Computed values

copper hafnium selenide Cu₄HfSe₄ (P4̄3m); r²SCAN; volume: 20.6 Å³/atom
magnesium rhodium platinum germanide Mg₄RhPtGe₂ (P6̄m2); r²SCAN; electrons per atom (filled shells, Ge 4p): 3.6; band centre from the Fermi level (filled shells, Ge 4p): -3.62 eV
Sc4Ir2Zn (R-3m); r²SCAN; states at Fermi level with spin-orbit coupling: 0.64 per eV per atom; cohesive energy with spin-orbit coupling: 5.13 eV/atom
iron vanadium selenide Fe₂VSe₄ (C2/m); r²SCAN; states at the Fermi level per eV per atom of its element (Fe 3d): 0.23; states at the Fermi level per eV per atom of its element (V 3d): 0.72; states at the Fermi level per eV per atom of its element (Se 4p): 0.18
zirconium selenide Zr₂Se₃ (P3̄1c); r²SCAN; bulk modulus: 68 GPa
NbPd2Zn3 (P4/mmm); r²SCAN; shear modulus: 56.5 GPa; Young's modulus: 152 GPa; Poisson ratio: 0.34; density: 9.52 g/cm³; hydrostatic bulk modulus: 158 GPa; universal anisotropy index: 2.4
Sc-Co-In compound Sc₃Co₈In (P3m1); r²SCAN; net magnetic moment: 0.93 μB/atom
cubic zirconium trialuminide, pressurized to 12 GPa; SevenNet-0 (machine-learned potential); lowest optical phonon at the zone centre (negative if imaginary): 207.9 cm⁻¹